Calculated properties

When a substitutional Si impurity at the Al site (SiAl) in Al₁₇O₂₁N₃ (space group P1, no. 1) (under growth conditions most conducive to the defect, on the 1a site at (0.65, 0.66, 0.68)) is calculated with r²SCAN with HSE06 band edges (remark: further charges may be stable), the formation energy E_f of the defect with charge +1 for a Fermi level at the top of the valence band is -2.16 eV and the formation energy E_f of the defect with charge -1 for a Fermi level at the top of the valence band is 9.14 eV.

When Cs₂RbSb₂Br₉ (space group P-3m1, no. 164) is calculated with r²SCAN+rVV10, the mh* (ab plane) is 2.1 mₑ and the hole effective mass along c is 0.44 mₑ.

We ran r²SCAN+rVV10 with HSE06 band edges on Ni on Sn's site in BaZnSnS4 (space group Fdd2) (site 16b at 0.07 0.38 0.29) (remark: further charges may be stable) and found that its zero-phonon line for electron capture in charge state 0 is 2.20 eV, its relaxation energy for electron capture in charge state 0 is 0.56 eV, its ⟨ħω⟩ (e⁻ capture, initial q = 0) is 34 meV, its HR factor S, lower limit (e⁻ capture, charge state 0) is 16.8, its classical energy barrier to non-radiative electron capture by the defect in charge state 0 is 1.19 eV and its PL peak position for radiative electron capture by the 0 charge state is 1.64 eV.

We ran hybrid DFT (HSE06) on a substitutional Rb impurity at the Ba site (RbBa) in Ba₃W₂O₉ (space group R-3c, no. 167) (substituted fraction x = 1/6) and found that its substitutional energy is 4.79 eV.

We ran r²SCAN+rVV10 on Co₂Si(001)/CsBr(110) (remark: this method failed a lab check: work of separation) and found that its interfacial work of separation is 0.574 J/m².

When a substitutional vanadium impurity at the Hf site in SrHfO₃ (strontium hafnium oxide) (space group R-3c, no. 167) (substituted fraction x = 1/6) is calculated with DFT (PBEsol), the calculated widest gap in the density of states around EF is 2.000 eV and the calculated HOMO-LUMO gap is 0.000 eV. Experiment gives undoped SrHfO3 (cubic perovskite, Pm-3m) a band gap of 6.1 eV.

When Ba₂TaMoN₅ (space group Cmc2₁, no. 36) is calculated with r²SCAN shifted to the HSE06 gap, the calculated blueshift of the absorption onset from the bandgap is 0.28 eV, the threshold energy for direct absorption of 10 per micrometer is 3.27 eV, the α at 589 nm (direct transitions only) is 0.00 per μm and the theoretical maximum power conversion efficiency of a 0.5 μm thick solar cell from direct absorption is 8.2 %.

We ran DFT (r2SCAN) on Ca2Au4Ga3Al (space group P-4m2) and found that its DOS at EF is 0.37 per eV per atom.

We ran r²SCAN+rVV10 on P4/mmm Sr2Nb5O9(001) on F-43m CdS(100) (remark: this method failed a lab check: work of separation) and found that its interfacial work of separation is 1.04 J/m².

When Pt₅GaAl₂ (space group Pbam, no. 55) is calculated with DFT (r2SCAN), the Re(ε) at 633 nm is -1.0 and the imaginary part of the relative permittivity at 633 nm is 29.

We ran r²SCAN with HSE06 band edges on a substitutional N impurity at the O site (NO) in LiNbO3-type zinc tin trioxide and found that its number of singly occupied orbitals in the +1 charge state is 2, its number of singly occupied orbitals in the 0 charge state is 1 and its number of singly occupied orbitals in the -1 charge state is 0.00.

When Y₃CuAl₅ (space group P-62m, no. 189) is calculated with DFT (r2SCAN), the ε2^inter(0.5 eV) is 51, the ε2^inter(0.75 eV) is 26, the ε2^inter(1 eV) is 26, the ε2^inter(1.25 eV) is 27, the ε2^inter(1.5 eV) is 31 and the ε2^inter(2 eV) is 26.

When ordered Ta₁.₅Nb₁.₅Ir (space group R32, no. 155) is calculated with DFT (r2SCAN), the average Bader volume of Ta is 15.2 Å^3, the average Bader volume of Nb is 14.5 Å^3 and the average Bader volume of Ir is 23.5 Å^3.

When CsAc(SO₄)₂ (space group P2₁/m, no. 11) is calculated with r²SCAN + SOC, the hole-band spin splitting is 0.00 meV, the valence-band spin-splitting strength αv is 0.00 eV Å, the CB spin splitting is 0.00 meV and the k-linear conduction-band spin-splitting coefficient is 0.00 eV Å.

When Tl₆Si₂O₇ (space group P-3, no. 147) is calculated with DFT (r2SCAN), the bulk modulus divided by modulus of rigidity is 1.66, the longitudinal sound velocity vL is 2.30 km/s, the transverse sound velocity is 1.33 km/s, the vm is 1.47 km/s, the TD is 157 K and the minimal lattice thermal conductivity (k_min) is 0.35 W/m-K.

When a substitutional N impurity at the O site (NO) in Sc₁₁Nb₃O₂₄ (space group P1, no. 1) (on the 1a site, fractional coordinates 0.59, 0.66, 0.62) is calculated with r²SCAN with HSE06 band edges, the zero-phonon line for electron capture in charge state 0 is 3.21 eV, the relaxation energy for electron capture in charge state 0 is 1.33 eV, the ⟨ħω⟩ (e⁻ capture, initial q = 0) is 59 meV, the HR factor S, lower limit (e⁻ capture, charge state 0) is 22.8, the classical energy barrier to non-radiative electron capture by the defect in charge state 0 is 0.66 eV and the PL peak position for radiative electron capture by the 0 charge state is 1.88 eV.

When Pd₈CuSi₂ (space group Immm, no. 71) is calculated with DFT (r2SCAN), the ρ × λ (worst axis) is 17.0 ×10⁻¹⁶ Ω m².

When Hf₄TiRh₃ (space group Pmmm, no. 47) is calculated with DFT (r2SCAN) (remark: metallic, and in good metals electrons carry most of the heat), the bulk modulus divided by modulus of rigidity is 2.94, the longitudinal sound velocity vL is 4.33 km/s, the transverse sound velocity is 2.10 km/s, the vm is 2.36 km/s, the TD is 269 K and the minimal lattice thermal conductivity (k_min) is 0.70 W/m-K.

We ran r²SCAN with HSE06's shift on amorphous Si52B28Ge12Sr8 oxide (remark: a learned potential made the glass) and found that its calculated optical band gap (Tauc) is 6.429 eV and its RI at 633 nm is 1.515.

We ran DFT (r2SCAN) on CuRhS2 (space group R3m) and found that its bulk modulus divided by modulus of rigidity is 2.53, its longitudinal sound velocity vL is 5.56 km/s, its transverse sound velocity is 2.83 km/s, its vm is 3.17 km/s, its TD is 373 K and its minimal lattice thermal conductivity (k_min) is 0.98 W/m-K.

We ran r²SCAN+U on Fe₅O₄F₈ (space group Cmmm, no. 65) and found that its μ_0M_s is 0.24 T.

We ran DFT (r2SCAN) on Fe₂CoPtN (space group P4/mmm, no. 123) and found that its Re(ε) at 633 nm is 2.1 and its imaginary part of the relative permittivity at 633 nm is 23.

When ordered Zn₂AsI₀.₅Br₀.₅ (space group I-4, no. 82) is calculated with r²SCAN+D3(BJ), the relative permittivity εr (electronic contribution, averaged over directions) is 6.697 and the mean long-wavelength refractive index is 2.588.

When CaRh₂Sn₂ (space group P4/nmm, no. 129) is calculated with DFT (r2SCAN), the Re(ε) at 633 nm is -7.0 and the imaginary part of the relative permittivity at 633 nm is 11.